Simulation summary

Ta2Si (Pnma) by r2SCAN meta-GGA => volume per atom 16.2 A^3/atom
Mg₅Y₆Ge (Cmmm, no. 65) by r2SCAN meta-GGA => real part of the dielectric constant at a wavelength of 633 nm -3.4, imaginary part of the dielectric function at 633 nm 18
MgZn4Ge (F-43m) by r2SCAN meta-GGA => second-order elastic constant C11 86.3 GPa, second-order elastic constant C12 69.5 GPa, second-order elastic constant C44 14.1 GPa
monetite (CaHPO₄) (P1, no. 1) by r2SCAN meta-GGA => calculated electronic band gap Eg in the nonpolar reference state 6.53 eV
GaZn₃Sc₄ (R3̄m, no. 166) by r2SCAN meta-GGA => Sc 3d contribution to N(EF) in states per eV per Sc atom 1.24, Zn 3d contribution to N(EF) in states per eV per Zn atom 0.022, Ga 4s contribution to N(EF) in states per eV per Ga atom 0.008, Ga 4p contribution to N(EF) in states per eV per Ga atom 0.16
Ta₂Ba₃O₈ (R3̄m, no. 166) by r2SCAN meta-GGA => calculated energy band gap 5.22 eV
TiAl₃(112) on AlPO₄(101̄0) by r2SCAN+rVV10 with HSE06 band edges (remark: this method failed a lab check: a barrier's change between two metals on one substrate) => Schottky barrier Φn 1.22 eV, Schottky barrier Φp 6.62 eV
NiSiP₂ (P3m1, no. 156) by PBEsol+DMFT => long-time d-shell moment in the paramagnet (maximum over sites) 0.071 Bohr magnetons, maximum equal-time d-shell moment 1.012 Bohr magnetons, QP mass enhancement 1.210